Formula	Symmetry	Theory	Cell volume per atom [Å³ per atom]
Sc2CuAg	P4/mmm	MACE-MPA-0 (machine-learned potential)	18.9
TiNb2Ru3	P4/mmm	r²SCAN	15.3